Within r²SCAN + spin-orbit coupling, positive charge carriers (holes) in Zr2Lu2O7 (C2/m, No. 12) is found to have a thermoelectric power at 300 K and a carrier density of 1e+18 cm⁻³ of 686 uV/K, a thermoelectric power at 300 K and a carrier density of 1e+19 cm⁻³ of 488 uV/K, a thermoelectric power at 300 K and a carrier density of 1e+20 cm⁻³ of 296 uV/K and a thermoelectric power at 300 K and a carrier density of 1e+21 cm⁻³ of 135 uV/K.
Within HSE06 + spin-orbit coupling, electrons as charge carriers in Sn2HgMgAs4 (I-4, No. 82) is found to have a thermoelectric power at 300 K and a carrier density of 1e+18 cm⁻³ of -114 uV/K and a thermoelectric power at 300 K and a carrier density of 1e+19 cm⁻³ of -38 uV/K.
Electrons as charge carriers in α-diboron trioxide (P3_121, No. 152) was studied in HSE06 + spin-orbit coupling, where its thermoelectric power at 300 K and a carrier density of 1e+18 cm⁻³ equals -639 uV/K, its thermoelectric power at 300 K and a carrier density of 1e+19 cm⁻³ equals -441 uV/K, its thermoelectric power at 300 K and a carrier density of 1e+20 cm⁻³ equals -249 uV/K and its thermoelectric power at 300 K and a carrier density of 1e+21 cm⁻³ equals -94 uV/K.
Within r²SCAN + spin-orbit coupling, electrons as charge carriers in CaAs2 (P2_1/m, No. 11) (remark: The undoped crystal's own electrons and holes change the coefficient by 10 μV/K or more up to 10¹⁹ per cm³ at 300 K, up to 10²⁰ at 600 K and up to 10²⁰ at 900 K, and the second set's often at heavier doping and lower temperature too. Those values hang on the overlap, and on giving electrons and holes the same relaxation time. r2SCAN can close a real gap) is found to have a thermoelectric power at 300 K and a carrier density of 1e+18 cm⁻³ of -22 uV/K, a thermoelectric power at 300 K and a carrier density of 1e+20 cm⁻³ of -100 uV/K and a thermoelectric power at 300 K and a carrier density of 1e+21 cm⁻³ of -42 uV/K.
Within HSE06 + spin-orbit coupling, positive charge carriers (holes) in SnHf3O8 (P2, No. 3) is found to have a thermoelectric power at 300 K and a carrier density of 1e+18 cm⁻³ of 746 uV/K, a thermoelectric power at 300 K and a carrier density of 1e+19 cm⁻³ of 548 uV/K, a thermoelectric power at 300 K and a carrier density of 1e+20 cm⁻³ of 352 uV/K and a thermoelectric power at 300 K and a carrier density of 1e+21 cm⁻³ of 172 uV/K.
Holes in CuSiAsS (R3m) was studied in HSE06 + spin-orbit coupling, where its thermoelectric power at 300 K and a carrier density of 1e+18 cm⁻³ equals 515 uV/K, its thermoelectric power at 300 K and a carrier density of 1e+19 cm⁻³ equals 318 uV/K, its thermoelectric power at 300 K and a carrier density of 1e+20 cm⁻³ equals 139 uV/K and its thermoelectric power at 300 K and a carrier density of 1e+21 cm⁻³ equals 35 uV/K.
Within r²SCAN + spin-orbit coupling, positive charge carriers (holes) in ZrGeTe3Se (Cmc2_1, No. 36) (remark: The undoped crystal's own electrons and holes change the coefficient by 10 μV/K or more up to 10¹⁸ per cm³ at 600 K and up to 10¹⁹ at 900 K, and the second set's often at heavier doping and lower temperature too. Those values hang on the gap, and on giving electrons and holes the same relaxation time. r2SCAN usually makes a gap too narrow. HSE06 gives these bands a gap of 0.84 eV) is found to have a thermoelectric power at 300 K and a carrier density of 1e+18 cm⁻³ of 417 uV/K, a thermoelectric power at 300 K and a carrier density of 1e+19 cm⁻³ of 227 uV/K, a thermoelectric power at 300 K and a carrier density of 1e+20 cm⁻³ of 89 uV/K and a thermoelectric power at 300 K and a carrier density of 1e+21 cm⁻³ of 32 uV/K.
Positive charge carriers (holes) in dilithium peroxide (P-62m, No. 189) was studied in r²SCAN + spin-orbit coupling, where its thermoelectric power at 300 K and a carrier density of 1e+18 cm⁻³ equals 666 uV/K, its thermoelectric power at 300 K and a carrier density of 1e+19 cm⁻³ equals 468 uV/K, its thermoelectric power at 300 K and a carrier density of 1e+20 cm⁻³ equals 276 uV/K and its thermoelectric power at 300 K and a carrier density of 1e+21 cm⁻³ equals 110 uV/K.
Within r²SCAN + spin-orbit coupling, positive charge carriers (holes) in AuO (C2/c, No. 15) (remark: The undoped crystal's own electrons and holes change the coefficient by 10 μV/K or more up to 10²⁰ per cm³ at 300 K, up to 10²¹ at 600 K and up to 10²¹ at 900 K, and the second set's often at heavier doping and lower temperature too. Those values, of which some even have their sign reversed, hang on the overlap, and on giving electrons and holes the same relaxation time. r2SCAN can close a real gap. HSE06 gives these bands a gap of 0.08 eV) is found to have a thermoelectric power at 300 K and a carrier density of 1e+18 cm⁻³ of -4 uV/K, a thermoelectric power at 300 K and a carrier density of 1e+19 cm⁻³ of -3 uV/K, a thermoelectric power at 300 K and a carrier density of 1e+20 cm⁻³ of 0 uV/K and a thermoelectric power at 300 K and a carrier density of 1e+21 cm⁻³ of 32 uV/K.
Positive charge carriers (holes) in CuBa2O2F (R-3m, No. 166) was studied in r²SCAN + spin-orbit coupling (remark: The holes are so heavy that they may hop rather than move in bands, which the calculation assumes), where its thermoelectric power at 300 K and a carrier density of 1e+18 cm⁻³ equals 845 uV/K, its thermoelectric power at 300 K and a carrier density of 1e+19 cm⁻³ equals 647 uV/K, its thermoelectric power at 300 K and a carrier density of 1e+20 cm⁻³ equals 448 uV/K and its thermoelectric power at 300 K and a carrier density of 1e+21 cm⁻³ equals 249 uV/K.
Positive charge carriers (holes) in KSbP2S6 (P2_1, No. 4) was studied in r²SCAN + spin-orbit coupling, where its thermoelectric power at 300 K and a carrier density of 1e+18 cm⁻³ equals 569 uV/K, its thermoelectric power at 300 K and a carrier density of 1e+19 cm⁻³ equals 372 uV/K, its thermoelectric power at 300 K and a carrier density of 1e+20 cm⁻³ equals 193 uV/K and its thermoelectric power at 300 K and a carrier density of 1e+21 cm⁻³ equals 93 uV/K.
Positive charge carriers (holes) in InScSe3 (Cmc2_1, No. 36) was studied in HSE06 + spin-orbit coupling, where its thermoelectric power at 300 K and a carrier density of 1e+18 cm⁻³ equals 458 uV/K, its thermoelectric power at 300 K and a carrier density of 1e+19 cm⁻³ equals 265 uV/K, its thermoelectric power at 300 K and a carrier density of 1e+20 cm⁻³ equals 101 uV/K and its thermoelectric power at 300 K and a carrier density of 1e+21 cm⁻³ equals 32 uV/K.
Positive charge carriers (holes) in diindium trisulfide (Cmc2_1, No. 36) was studied in HSE06 + spin-orbit coupling, where its thermoelectric power at 300 K and a carrier density of 1e+18 cm⁻³ equals 674 uV/K, its thermoelectric power at 300 K and a carrier density of 1e+19 cm⁻³ equals 476 uV/K, its thermoelectric power at 300 K and a carrier density of 1e+20 cm⁻³ equals 282 uV/K and its thermoelectric power at 300 K and a carrier density of 1e+21 cm⁻³ equals 111 uV/K.
Holes in AgAlSe2 (P42/m) was studied in HSE06 + spin-orbit coupling, where its thermoelectric power at 300 K and a carrier density of 1e+18 cm⁻³ equals 513 uV/K, its thermoelectric power at 300 K and a carrier density of 1e+19 cm⁻³ equals 316 uV/K, its thermoelectric power at 300 K and a carrier density of 1e+20 cm⁻³ equals 139 uV/K and its thermoelectric power at 300 K and a carrier density of 1e+21 cm⁻³ equals 35 uV/K.
Within hybrid DFT (HSE06), electrons in SmBi2O4Cl (P4/mmm) is found to have a thermoelectric power at 300 K and a carrier density of 1e+18 cm⁻³ of -341 uV/K, a thermoelectric power at 300 K and a carrier density of 1e+19 cm⁻³ of -158 uV/K and a thermoelectric power at 300 K and a carrier density of 1e+20 cm⁻³ of -44 uV/K.
Positive charge carriers (holes) in ZrAl3-type InPd3 was studied in r²SCAN + spin-orbit coupling (remark: The undoped crystal's own electrons and holes change the coefficient by 10 μV/K or more up to 10²¹ per cm³ at 300 K, up to 10²¹ at 600 K and up to 10²¹ at 900 K, and the second set's often at heavier doping and lower temperature too. Those values, of which some even have their sign reversed, hang on the overlap, and on giving electrons and holes the same relaxation time), where its thermoelectric power at 300 K and a carrier density of 1e+18 cm⁻³ equals 5 uV/K, its thermoelectric power at 300 K and a carrier density of 1e+19 cm⁻³ equals 5 uV/K, its thermoelectric power at 300 K and a carrier density of 1e+20 cm⁻³ equals 4 uV/K and its thermoelectric power at 300 K and a carrier density of 1e+21 cm⁻³ equals -3 uV/K.
Within HSE06 + spin-orbit coupling, positive charge carriers (holes) in Mo4SrBa3O16 (P1, No. 1) (remark: The holes are so heavy that they may hop rather than move in bands, which the calculation assumes) is found to have a thermoelectric power at 300 K and a carrier density of 1e+18 cm⁻³ of 743 uV/K, a thermoelectric power at 300 K and a carrier density of 1e+19 cm⁻³ of 545 uV/K, a thermoelectric power at 300 K and a carrier density of 1e+20 cm⁻³ of 348 uV/K and a thermoelectric power at 300 K and a carrier density of 1e+21 cm⁻³ of 160 uV/K.
Within HSE06 + spin-orbit coupling, positive charge carriers (holes) in half-Heusler NiZrGe (F-43m, No. 216) is found to have a thermoelectric power at 300 K and a carrier density of 1e+18 cm⁻³ of 597 uV/K, a thermoelectric power at 300 K and a carrier density of 1e+19 cm⁻³ of 399 uV/K, a thermoelectric power at 300 K and a carrier density of 1e+20 cm⁻³ of 207 uV/K and a thermoelectric power at 300 K and a carrier density of 1e+21 cm⁻³ of 60 uV/K.
Within r²SCAN + spin-orbit coupling, holes in Zn4P6N12Se (I-43m) is found to have a thermoelectric power at 300 K and a carrier density of 1e+18 cm⁻³ of 762 uV/K, a thermoelectric power at 300 K and a carrier density of 1e+19 cm⁻³ of 564 uV/K, a thermoelectric power at 300 K and a carrier density of 1e+20 cm⁻³ of 366 uV/K and a thermoelectric power at 300 K and a carrier density of 1e+21 cm⁻³ of 172 uV/K.
Within r²SCAN + spin-orbit coupling, positive charge carriers (holes) in C10H12CdN4O4 (P-1, No. 2) (remark: The holes are so heavy that they may hop rather than move in bands, which the calculation assumes) is found to have a thermoelectric power at 300 K and a carrier density of 1e+18 cm⁻³ of 750 uV/K, a thermoelectric power at 300 K and a carrier density of 1e+19 cm⁻³ of 552 uV/K, a thermoelectric power at 300 K and a carrier density of 1e+20 cm⁻³ of 353 uV/K and a thermoelectric power at 300 K and a carrier density of 1e+21 cm⁻³ of 149 uV/K.
Within r²SCAN + spin-orbit coupling, positive charge carriers (holes) in Nb2Se9 (P-1, No. 2) (remark: The undoped crystal's own electrons and holes change the coefficient by 10 μV/K or more up to 10¹⁸ per cm³ at 600 K and up to 10¹⁹ at 900 K, and the second set's often at heavier doping and lower temperature too. Those values, of which some even have their sign reversed, hang on the gap, and on giving electrons and holes the same relaxation time. r2SCAN usually makes a gap too narrow. HSE06 gives these bands a gap of 1.48 eV) is found to have a thermoelectric power at 300 K and a carrier density of 1e+18 cm⁻³ of 675 uV/K, a thermoelectric power at 300 K and a carrier density of 1e+19 cm⁻³ of 477 uV/K, a thermoelectric power at 300 K and a carrier density of 1e+20 cm⁻³ of 282 uV/K and a thermoelectric power at 300 K and a carrier density of 1e+21 cm⁻³ of 106 uV/K.
Positive charge carriers (holes) in NbNaS2 (P6_3/mmc, No. 194) was studied in HSE06 + spin-orbit coupling, where its thermoelectric power at 300 K and a carrier density of 1e+18 cm⁻³ equals 429 uV/K, its thermoelectric power at 300 K and a carrier density of 1e+19 cm⁻³ equals 236 uV/K and its thermoelectric power at 300 K and a carrier density of 1e+21 cm⁻³ equals 44 uV/K.
Within HSE06 + spin-orbit coupling, electrons as charge carriers in scandium orthoniobate (Pnc2, No. 30) is found to have a thermoelectric power at 300 K and a carrier density of 1e+18 cm⁻³ of -676 uV/K, a thermoelectric power at 300 K and a carrier density of 1e+19 cm⁻³ of -479 uV/K, a thermoelectric power at 300 K and a carrier density of 1e+20 cm⁻³ of -287 uV/K and a thermoelectric power at 300 K and a carrier density of 1e+21 cm⁻³ of -129 uV/K.
Within r²SCAN + spin-orbit coupling, positive charge carriers (holes) in bismuth pyrotitanate (C2/m, No. 12) is found to have a thermoelectric power at 300 K and a carrier density of 1e+18 cm⁻³ of 630 uV/K, a thermoelectric power at 300 K and a carrier density of 1e+19 cm⁻³ of 432 uV/K, a thermoelectric power at 300 K and a carrier density of 1e+20 cm⁻³ of 239 uV/K and a thermoelectric power at 300 K and a carrier density of 1e+21 cm⁻³ of 80 uV/K.
Within r²SCAN + spin-orbit coupling, electrons as charge carriers in Y2TeO6 (P2_12_12_1, No. 19) is found to have a thermoelectric power at 300 K and a carrier density of 1e+18 cm⁻³ of -429 uV/K, a thermoelectric power at 300 K and a carrier density of 1e+19 cm⁻³ of -236 uV/K and a thermoelectric power at 300 K and a carrier density of 1e+20 cm⁻³ of -83 uV/K.
Within r²SCAN + spin-orbit coupling, electrons in Li2CeP2 (P-3m1) (remark: The undoped crystal's own electrons and holes change the coefficient by 10 μV/K or more up to 10¹⁹ per cm³ at 600 K and up to 10²¹ at 900 K, and the second set's often at heavier doping and lower temperature too. Those values, of which some even have their sign reversed, hang on the gap, and on giving electrons and holes the same relaxation time. r2SCAN usually makes a gap too narrow. HSE06 gives these bands a gap of 1.36 eV; The electrons are so heavy that they may hop rather than move in bands, which the calculation assumes) is found to have a thermoelectric power at 300 K and a carrier density of 1e+18 cm⁻³ of -890 uV/K, a thermoelectric power at 300 K and a carrier density of 1e+19 cm⁻³ of -692 uV/K, a thermoelectric power at 300 K and a carrier density of 1e+20 cm⁻³ of -493 uV/K and a thermoelectric power at 300 K and a carrier density of 1e+21 cm⁻³ of -297 uV/K.
Positive charge carriers (holes) in palmierite-type strontium orthovanadate was studied in HSE06 + spin-orbit coupling, where its thermoelectric power at 300 K and a carrier density of 1e+18 cm⁻³ equals 739 uV/K, its thermoelectric power at 300 K and a carrier density of 1e+19 cm⁻³ equals 541 uV/K, its thermoelectric power at 300 K and a carrier density of 1e+20 cm⁻³ equals 345 uV/K and its thermoelectric power at 300 K and a carrier density of 1e+21 cm⁻³ equals 162 uV/K.
Within r²SCAN + spin-orbit coupling, electrons as charge carriers in zincite (zinc monoxide) is found to have a thermoelectric power at 300 K and a carrier density of 1e+18 cm⁻³ of -286 uV/K, a thermoelectric power at 300 K and a carrier density of 1e+19 cm⁻³ of -116 uV/K and a thermoelectric power at 300 K and a carrier density of 1e+20 cm⁻³ of -32 uV/K.
Positive charge carriers (holes) in WTaAgO6 (R3, No. 146) was studied in r²SCAN + spin-orbit coupling, where its thermoelectric power at 300 K and a carrier density of 1e+18 cm⁻³ equals 762 uV/K, its thermoelectric power at 300 K and a carrier density of 1e+19 cm⁻³ equals 564 uV/K, its thermoelectric power at 300 K and a carrier density of 1e+20 cm⁻³ equals 366 uV/K and its thermoelectric power at 300 K and a carrier density of 1e+21 cm⁻³ equals 172 uV/K.
Within r²SCAN + spin-orbit coupling, electrons as charge carriers in ZnBaTe2O7 (Ama2, No. 40) is found to have a thermoelectric power at 300 K and a carrier density of 1e+18 cm⁻³ of -611 uV/K, a thermoelectric power at 300 K and a carrier density of 1e+19 cm⁻³ of -413 uV/K, a thermoelectric power at 300 K and a carrier density of 1e+20 cm⁻³ of -214 uV/K and a thermoelectric power at 300 K and a carrier density of 1e+21 cm⁻³ of -37 uV/K.
Within r²SCAN + spin-orbit coupling, positive charge carriers (holes) in Ag2KSbS4 (I-42m, No. 121) (remark: The undoped crystal's own electrons and holes change the coefficient by 10 μV/K or more up to 10¹⁹ per cm³ at 900 K, and the second set's often at heavier doping and lower temperature too. Those values hang on the gap, and on giving electrons and holes the same relaxation time. r2SCAN usually makes a gap too narrow. HSE06 gives these bands a gap of 1.28 eV) is found to have a thermoelectric power at 300 K and a carrier density of 1e+18 cm⁻³ of 426 uV/K, a thermoelectric power at 300 K and a carrier density of 1e+19 cm⁻³ of 234 uV/K, a thermoelectric power at 300 K and a carrier density of 1e+20 cm⁻³ of 82 uV/K and a thermoelectric power at 300 K and a carrier density of 1e+21 cm⁻³ of 52 uV/K.
Positive charge carriers (holes) in strontium dihydroxide (Pnma, No. 62) was studied in HSE06 + spin-orbit coupling, where its thermoelectric power at 300 K and a carrier density of 1e+18 cm⁻³ equals 716 uV/K, its thermoelectric power at 300 K and a carrier density of 1e+19 cm⁻³ equals 518 uV/K, its thermoelectric power at 300 K and a carrier density of 1e+20 cm⁻³ equals 320 uV/K and its thermoelectric power at 300 K and a carrier density of 1e+21 cm⁻³ equals 129 uV/K.